First-principles data

DD-RSH-CAM gives an O vacancy in monoclinic Bi2Te2O5(TeO3)2 (at (0.06, 0.65, 0.34) on a 4e lattice site) a transition level above valence band (+2/0) of 2.71 eV, a transition level below conduction band (+2/0) of 2.12 eV, a transition level above valence band (0/-2) of 3.01 eV and a transition level below conduction band (0/-2) of 1.82 eV.

r2SCAN predicts that a Ge-on-Y substitution complexed with a F-on-O substitution in cubic Y2O3 (remark: some electrons of F_O–Ge_Y(-4) may be the host's own; the host may rearrange around F_O–Ge_Y(-4)) has a transition level above valence band (-2/-4) of 4.74 eV.